Computed values

* Sr2Si3O8 (C2/m): r2SCAN unit-cell volume 295.0 Å³, number of formula units Z 2
* FeRuAu2O8 (I-4): r2SCAN unit cell volume (Z = 2) 295.4 Å³
* CsCl-type common salt: PET-OMat-S+D3(BJ) (machine-learned potential) volume of the conventional unit cell 40.45 Å³, number of atoms in the cell 2, volume per atom 20.23 Å³
* rhombohedral ScCaS$_{2}$ (R$\bar{3}$m): r2SCAN cell volume V (hexagonal axes, Z = 3) 239.4 Å³, volume per atom 19.95 Å³
* WNb5Al2 (P-4m2): PET-OMat-S (machine-learned potential) cell volume 138.3 Å³, number of atoms in the cell 8
* cubic Pd$_{3}$Hf (Pm$\bar{3}$m): r2SCAN cell volume (Z = 1) 63.09 Å³
* tetragonal Y$_{10}$CsO$_{10}$ (I4/mmm): r²SCAN+rVV10 unit-cell volume (Z = 2) 992.0 Å³
* tetragonal AuIr$_{2}$Ti$_{2}$ (P4/mbm): r2SCAN cell volume V 159.0 Å³, number of atoms in the cell 10